Simulation summary

When monoclinic Rb2TlNpSe4 (P2/m, no. 10) is calculated with r2SCAN+rVV10, the distance to the convex hull is 54 meV per atom, the E_coh per atom is 3.72 eV atom⁻¹, the total density of states (TDOS) at EF is 0.24 per eV per atom, the Sommerfeld constant without mass enhancement is 4.56 mJ/(mol K²), the density is 6.12 g/cm^3 and the formation energy E_f calculated with spin–orbit coupling (SOC) is -1.230 eV atom⁻¹. When Fe4Ni15Zn (P4/mmm) is calculated with r²SCAN, the distance to the convex hull is 0.0 meV per atom, the E_coh per atom is 4.63 eV atom⁻¹, the total density of states (TDOS) at EF is 0.51 per eV per atom, the Sommerfeld constant without mass enhancement is 24.0 mJ/(mol K²) and the density is 8.94 g/cm^3. We ran r²SCAN on La3Zn2Al4 (C2/m) and found that its distance to the convex hull is 38 meV per atom, its E_coh per atom is 3.70 eV atom⁻¹, its total density of states (TDOS) at EF is 0.58 per eV per atom, its Sommerfeld constant without mass enhancement is 12.33 mJ/(mol K²) and its density is 4.97 g/cm^3. When monoclinic FeNbTe2 (P21/c, no. 14) is calculated with r2SCAN+rVV10, the distance to the convex hull is 50 meV per atom, the E_coh per atom is 4.54 eV atom⁻¹, the total density of states (TDOS) at EF is 0.27 per eV per atom, the Sommerfeld constant without mass enhancement is 2.52 mJ/(mol K²), the density is 7.05 g/cm^3 and the formation energy E_f calculated with spin–orbit coupling (SOC) is -0.354 eV atom⁻¹. When hexagonal Hf5Ge3N (P63/mcm, no. 193) is calculated with r²SCAN, the distance to the convex hull is 0.0 meV per atom, the E_coh per atom is 6.42 eV atom⁻¹, the total density of states (TDOS) at EF is 0.32 per eV per atom, the Sommerfeld constant without mass enhancement is 6.84 mJ/(mol K²), the density is 12.44 g/cm^3 and the formation energy E_f calculated with spin–orbit coupling (SOC) is -1.063 eV atom⁻¹. When tetragonal Rh4ZnAl5 (P4/mmm, no. 123) is calculated with r²SCAN, the distance to the convex hull is 51 meV per atom, the E_coh per atom is 5.03 eV atom⁻¹, the total density of states (TDOS) at EF is 0.30 per eV per atom, the Sommerfeld constant without mass enhancement is 7.0 mJ/(mol K²) and the density is 7.53 g/cm^3. We ran r²SCAN on tetragonal Ta3Fe2Ru (P4/mmm, no. 123) and found that its distance to the convex hull is 26 meV per atom, its E_coh per atom is 6.77 eV atom⁻¹, its total density of states (TDOS) at EF is 0.58 per eV per atom, its Sommerfeld constant without mass enhancement is 8.22 mJ/(mol K²), its density is 14.07 g/cm^3 and its formation energy E_f calculated with spin–orbit coupling (SOC) is -0.205 eV atom⁻¹. We ran r²SCAN on Zr2Fe5SiB2 (Pm) and found that its distance to the convex hull is 229 meV per atom, its E_coh per atom is 5.48 eV atom⁻¹, its total density of states (TDOS) at EF is 0.39 per eV per atom, its Sommerfeld constant without mass enhancement is 9.1 mJ/(mol K²) and its density is 7.38 g/cm^3. When cubic FeCoAs (F-43m, no. 216) is calculated with r²SCAN, the distance to the convex hull is 87 meV per atom, the E_coh per atom is 4.23 eV atom⁻¹, the total density of states (TDOS) at EF is 0.24 per eV per atom, the Sommerfeld constant without mass enhancement is 1.74 mJ/(mol K²) and the density is 7.61 g/cm^3. When triclinic AuGaSn (P-1, no. 2) is calculated with r²SCAN, the distance to the convex hull is 66 meV per atom, the E_coh per atom is 3.27 eV atom⁻¹, the total density of states (TDOS) at EF is 0.31 per eV per atom, the Sommerfeld constant without mass enhancement is 2.19 mJ/(mol K²), the density is 9.84 g/cm^3 and the formation energy E_f calculated with spin–orbit coupling (SOC) is -0.111 eV atom⁻¹. We ran r²SCAN on tetragonal FePt4Cu3 (P4/mmm, no. 123) and found that its distance to the convex hull is 0.0 meV per atom, its E_coh per atom is 5.14 eV atom⁻¹, its total density of states (TDOS) at EF is 0.31 per eV per atom, its Sommerfeld constant without mass enhancement is 5.76 mJ/(mol K²), its density is 15.7 g/cm^3 and its formation energy E_f calculated with spin–orbit coupling (SOC) is -0.239 eV atom⁻¹. We ran r²SCAN on Fe11Co5 (P4/mmm) and found that its distance to the convex hull is 4 meV per atom, its E_coh per atom is 4.84 eV atom⁻¹, its total density of states (TDOS) at EF is 0.39 per eV per atom, its Sommerfeld constant without mass enhancement is 14.9 mJ/(mol K²) and its density is 8.25 g/cm^3. We ran r²SCAN on rhombohedral Pt3AuB (R-3m, no. 166) and found that its distance to the convex hull is 0.0 meV per atom, its E_coh per atom is 5.54 eV atom⁻¹, its total density of states (TDOS) at EF is 0.32 per eV per atom, its Sommerfeld constant without mass enhancement is 3.75 mJ/(mol K²), its density is 18.09 g/cm^3 and its formation energy E_f calculated with spin–orbit coupling (SOC) is -0.181 eV atom⁻¹. When monoclinic Rb8Rh3O8 (C2/m, no. 12) is calculated with r2SCAN+rVV10, the distance to the convex hull is 59 meV per atom, the E_coh per atom is 3.66 eV atom⁻¹, the total density of states (TDOS) at EF is 0.60 per eV per atom, the Sommerfeld constant without mass enhancement is 26.8 mJ/(mol K²) and the density is 4.25 g/cm^3. We ran r²SCAN on Sc2Ru3Sn (Cmmm) and found that its distance to the convex hull is 21 meV per atom, its E_coh per atom is 5.57 eV atom⁻¹, its total density of states (TDOS) at EF is 0.57 per eV per atom, its Sommerfeld constant without mass enhancement is 8.10 mJ/(mol K²), its density is 8.71 g/cm^3 and its formation energy E_f calculated with spin–orbit coupling (SOC) is -0.530 eV atom⁻¹. We ran r²SCAN on Ti2TaMo2 (R-3m) and found that its distance to the convex hull is 0.0 meV per atom, its E_coh per atom is 5.85 eV atom⁻¹, its total density of states (TDOS) at EF is 1.10 per eV per atom, its Sommerfeld constant without mass enhancement is 12.95 mJ/(mol K²), its density is 9.48 g/cm^3 and its formation energy E_f calculated with spin–orbit coupling (SOC) is -0.137 eV atom⁻¹. We ran r²SCAN on orthorhombic Pd14CuAu (Amm2, no. 38) and found that its distance to the convex hull is 20 meV per atom, its E_coh per atom is 4.05 eV atom⁻¹, its total density of states (TDOS) at EF is 1.10 per eV per atom, its Sommerfeld constant without mass enhancement is 41.6 mJ/(mol K²), its density is 12.15 g/cm^3 and its formation energy E_f calculated with spin–orbit coupling (SOC) is -0.011 eV atom⁻¹. We ran r²SCAN on monoclinic Zr2RhGa2 (C2/m, no. 12) and found that its distance to the convex hull is 60 meV per atom, its E_coh per atom is 5.27 eV atom⁻¹, its total density of states (TDOS) at EF is 0.56 per eV per atom, its Sommerfeld constant without mass enhancement is 6.65 mJ/(mol K²) and its density is 7.82 g/cm^3. We ran r²SCAN on skutterudite SrRu4Sb12 and found that its distance to the convex hull is 0.0 meV per atom, its E_coh per atom is 3.75 eV atom⁻¹, its total density of states (TDOS) at EF is 0.43 per eV per atom, its Sommerfeld constant without mass enhancement is 17.3 mJ/(mol K²), its density is 7.92 g/cm^3 and its formation energy E_f calculated with spin–orbit coupling (SOC) is -0.360 eV atom⁻¹. In experiments on SrRu4Sb12 (Im-3), the Sommerfeld coefficient is 11 mJ/(mol K²) (filled skutterudite, C/T extrapolated to 0 K). We ran r²SCAN on monoclinic Hf2TiPd4As4 (Pm, no. 6) and found that its distance to the convex hull is 14 meV per atom, its E_coh per atom is 4.93 eV atom⁻¹, its total density of states (TDOS) at EF is 0.13 per eV per atom, its Sommerfeld constant without mass enhancement is 3.3 mJ/(mol K²), its density is 9.72 g/cm^3 and its formation energy E_f calculated with spin–orbit coupling (SOC) is -0.806 eV atom⁻¹. When monoclinic Ca2ScHfAs4 (P2/m, no. 10) is calculated with r²SCAN, the distance to the convex hull is 40 meV per atom, the E_coh per atom is 4.61 eV atom⁻¹, the total density of states (TDOS) at EF is 0.28 per eV per atom, the Sommerfeld constant without mass enhancement is 5.20 mJ/(mol K²), the density is 5.44 g/cm^3 and the formation energy E_f calculated with spin–orbit coupling (SOC) is -1.361 eV atom⁻¹. We ran r²SCAN on Ba3LuIr2O9 (P63/mmc) and found that its distance to the convex hull is 0.0 meV per atom, its E_coh per atom is 5.72 eV atom⁻¹, its total density of states (TDOS) at EF is 0.28 per eV per atom, its Sommerfeld constant without mass enhancement is 9.9 mJ/(mol K²), its density is 8.65 g/cm^3 and its formation energy E_f calculated with spin–orbit coupling (SOC) is -2.388 eV atom⁻¹. We ran r²SCAN on orthorhombic Mg8In2Ga3 (Cmmm, no. 65) and found that its distance to the convex hull is 81 meV per atom, its E_coh per atom is 2.15 eV atom⁻¹, its total density of states (TDOS) at EF is 0.39 per eV per atom, its Sommerfeld constant without mass enhancement is 11.8 mJ/(mol K²) and its density is 3.52 g/cm^3. When rhombohedral Ca2BiSb (R3m, no. 160) is calculated with r2SCAN+rVV10, the distance to the convex hull is 82 meV per atom, the E_coh per atom is 3.39 eV atom⁻¹, the total density of states (TDOS) at EF is 0.09 per eV per atom, the Sommerfeld constant without mass enhancement is 0.84 mJ/(mol K²), the density is 5.10 g/cm^3 and the formation energy E_f calculated with spin–orbit coupling (SOC) is -0.944 eV atom⁻¹. We ran r²SCAN on SrMg3 (Fm-3m) and found that its distance to the convex hull is 77 meV per atom, its E_coh per atom is 1.75 eV atom⁻¹, its total density of states (TDOS) at EF is 0.54 per eV per atom, its Sommerfeld constant without mass enhancement is 5.12 mJ/(mol K²) and its density is 2.35 g/cm^3. When orthorhombic LaAu2Zn5 (Immm, no. 71) is calculated with r²SCAN, the distance to the convex hull is 36 meV per atom, the E_coh per atom is 2.68 eV atom⁻¹, the total density of states (TDOS) at EF is 0.44 per eV per atom, the Sommerfeld constant without mass enhancement is 8.40 mJ/(mol K²), the density is 9.56 g/cm^3 and the formation energy E_f calculated with spin–orbit coupling (SOC) is -0.429 eV atom⁻¹. We ran r²SCAN on orthorhombic Nb5Ge (Cmmm, no. 65) and found that its distance to the convex hull is 67 meV per atom, its E_coh per atom is 6.20 eV atom⁻¹, its total density of states (TDOS) at EF is 0.70 per eV per atom, its Sommerfeld constant without mass enhancement is 9.96 mJ/(mol K²) and its density is 8.51 g/cm^3. We ran r²SCAN on cubic Co2AlGe (Fm-3m, no. 225) and found that its distance to the convex hull is 56 meV per atom, its E_coh per atom is 4.50 eV atom⁻¹, its total density of states (TDOS) at EF is 0.27 per eV per atom, its Sommerfeld constant without mass enhancement is 2.52 mJ/(mol K²) and its density is 7.85 g/cm^3. We ran r²SCAN on cubic VRuIrGa (F-43m, no. 216) and found that its distance to the convex hull is 35 meV per atom, its E_coh per atom is 5.75 eV atom⁻¹, its total density of states (TDOS) at EF is 0.68 per eV per atom, its Sommerfeld constant without mass enhancement is 6.40 mJ/(mol K²), its density is 12.65 g/cm^3 and its formation energy E_f calculated with spin–orbit coupling (SOC) is -0.514 eV atom⁻¹. We ran r²SCAN on monoclinic Ba2Pd6InSn (C2/m, no. 12) and found that its distance to the convex hull is 54 meV per atom, its E_coh per atom is 4.05 eV atom⁻¹, its total density of states (TDOS) at EF is 0.35 per eV per atom, its Sommerfeld constant without mass enhancement is 8.2 mJ/(mol K²), its density is 7.95 g/cm^3 and its formation energy E_f calculated with spin–orbit coupling (SOC) is -0.609 eV atom⁻¹. When Ba2NiIrZn6 (R-3m) is calculated with r²SCAN, the distance to the convex hull is 0.0 meV per atom, the E_coh per atom is 2.79 eV atom⁻¹, the total density of states (TDOS) at EF is 0.24 per eV per atom, the Sommerfeld constant without mass enhancement is 5.7 mJ/(mol K²), the density is 7.09 g/cm^3 and the formation energy E_f calculated with spin–orbit coupling (SOC) is -0.322 eV atom⁻¹. When orthorhombic CaYPtCu (Amm2, no. 38) is calculated with r²SCAN, the distance to the convex hull is 44 meV per atom, the E_coh per atom is 4.65 eV atom⁻¹, the total density of states (TDOS) at EF is 0.69 per eV per atom, the Sommerfeld constant without mass enhancement is 6.48 mJ/(mol K²), the density is 7.17 g/cm^3 and the formation energy E_f calculated with spin–orbit coupling (SOC) is -0.689 eV atom⁻¹.